{"formula": "triclinic C12H12Br2Cl2CuN2", "sg": "P-1", "xc": "rVV10", "cell volume [Å³]": 368.9, "number of formula units Z": 1, "volume per atom [Å³]": 11.90}
{"formula": "hexagonal BaZnOSe", "sg": "P63mc", "xc": "DFT-r2SCAN", "cell volume (8 atoms) [Å³]": 184.2}
{"formula": "monoclinic SnSi3 (tin silicide)", "sg": "Cm", "xc": "GFN1-xTB (tight binding)", "cell volume [Å³]": 192.8, "number of formula units Z": 2}
{"formula": "Fe4Pd4Ni5", "sg": "I4/m", "xc": "DFT-PBEsol", "cell volume [Å³]": 315.8, "number of formula units Z": 2, "volume per atom [Å³]": 12.15}
{"formula": "cubic Zn6In2N (zinc indium nitride)", "sg": "Fm-3m", "xc": "DFT-PBEsol", "cell volume (Z = 4) [Å³]": 556.0, "volume per atom [Å³]": 15.45}
{"formula": "orthorhombic Zr2SiN4", "sg": "Pmna", "xc": "DFT-r2SCAN", "cell volume (28 atoms) [Å³]": 345.5}
{"formula": "triclinic MgPbTeSe", "sg": "P-1", "xc": "DFT-HSE06", "cell volume [Å³]": 219.5, "number of atoms in the cell": 8}
{"formula": "trigonal RbNaTeI6", "sg": "P312", "xc": "DFT-r2SCAN", "cell volume [Å³]": 435.8, "number of atoms in the cell": 9}
{"formula": "rhombohedral BaIn2Ge2As2", "sg": "R-3m", "xc": "DFT-r2SCAN", "cell volume (hexagonal axes, 21 atoms) [Å³]": 591.1}
{"formula": "rock-salt NbC", "xc": "DFT-r2SCAN", "cell volume (8 atoms) [Å³]": 89.99}
{"formula": "HfTiO4", "sg": "P-4m2", "xc": "DFT-PBEsol", "cell volume [Å³]": 61.45, "number of atoms in the cell": 6}
{"formula": "orthorhombic CaAg2GeS4", "sg": "I222", "xc": "DFT (LDA)", "cell volume (Z = 2) [Å³]": 324.7}